At the r2SCAN level, EuPt4In (F-43m) shows an avg. Bader charge (Eu) of 1.43 e, an avg. Bader charge (Pt) of -0.54 e and an avg. Bader charge (In) of 0.73 e.

At the r2SCAN level, Cu₂PdMgSc₄ (R3̄m) shows an avg. Bader charge (Sc) of 1.41 e, an avg. Bader charge (Mg) of 1.09 e, an avg. Bader charge (Pd) of -2.12 e and an avg. Bader charge (Cu) of -2.30 e.

At the r2SCAN level, InNpO4(OH)2 (P-1) shows an avg. Bader charge (In) of 2.07 e, an avg. Bader charge (Np) of 3.00 e, an avg. Bader charge (O) of -1.05 e and an avg. Bader charge (H) of 0.61 e.

At the r2SCAN level, Ni5RhGa2 (Pbam) shows an avg. Bader charge (Ni) of -0.09 e, an avg. Bader charge (Rh) of -0.56 e and an avg. Bader charge (Ga) of 0.51 e.

At the r2SCAN+U level, BaCo₂(PO₄)₂·H₂O (C2) shows an avg. Bader charge (Ba) of 1.71 e, an avg. Bader charge (Co) of 1.45 e, an avg. Bader charge (H) of 0.63 e, an avg. Bader charge (P) of 3.86 e and an avg. Bader charge (O) of -1.51 e.

At the r2SCAN level, SnCu₅Ge (P4/mmm) shows an avg. Bader charge (Cu) of 0.00 e, an avg. Bader charge (Sn) of 0.15 e and an avg. Bader charge (Ge) of -0.16 e.

At the r2SCAN level, MoZrMgO₆ (P4₂nm) shows an avg. Bader charge (Mg) of 1.77 e, an avg. Bader charge (Zr) of 2.70 e, an avg. Bader charge (Mo) of 2.94 e and an avg. Bader charge (O) of -1.24 e.

At the r2SCAN level, In₂La₅Ge (Pbam) shows an avg. Bader charge (La) of 1.04 e, an avg. Bader charge (In) of -1.65 e and an avg. Bader charge (Ge) of -1.92 e.